DFT results

PdV<sub>2</sub>O<sub>6</sub> in P-1, triclinic, temperature: 300; r2SCAN+U; largest principal value of the r2SCAN+U BTE lattice thermal conductivity tensor at room temperature 10.72 W m-1 K-1; average κ<sub>L</sub> at room temperature without isotope scattering (r2SCAN+U, phonon BTE) 8.12 W m-1 K-1; four-phonon scattering fraction for heat-carrying modes at room temperature from the Boltzmann transport equation with r2SCAN+U 6.6 %; phonon mean free path at 50% cumulative lattice thermal conductivity at room temperature (BTE, r2SCAN+U) 13.3 nm; κ<sub>L</sub> along a at room temperature (BTE, r2SCAN+U) 9.87 W m-1 K-1; κ<sub>lat</sub>,b (300 K, BTE, r²SCAN+U) 8.84 W m-1 K-1
Fe<sub>2</sub>Sb in I4/mmm, tetragonal; r2SCAN; Fe–Fe nearest-neighbor distance 2.48 Å; closest Fe–Sb contact distance 2.73 Å
La<sub>2</sub>NiSi<sub>3</sub> in Pmm2, orthorhombic; LDA; density of states N(E) averaged over approximately E<sub>F</sub> ± 0.2 eV 0.453 states/eV per atom
CsRbPb<sub>2</sub>STe<sub>2</sub> in Cm, monoclinic, +1.8% shear deformation between [001] and [010]; PBEsol (remark: doubtful); average high-frequency dielectric constant 7.038; long-wavelength index of refraction (isotropic average) 2.653
Hf3Ta2Ge3 in P63/mcm, (11-22) surface; PBEsol; WF 4.03 eV
orthorhombic lanthanum gallate in Pnma, orthorhombic; MS2; enthalpy of formation -2.77 eV atom⁻¹
Zr3Au6Fe2Co in C2/m; PBEsol; bulk modulus K 185 GPa
ordered RbSbTe<sub>1.5</sub>S<sub>0.5</sub> in P1, triclinic; r2SCAN+rVV10; zz component of the S electric-field-gradient tensor in its principal axis system 14.3 ×10²¹ V/m²; quadrupole asymmetry parameter for sulfur 0.46; S NQCC (absolute value) 23.9 MHz; S NQR frequency ν<sub>NQR</sub> (highest line) 12.4 MHz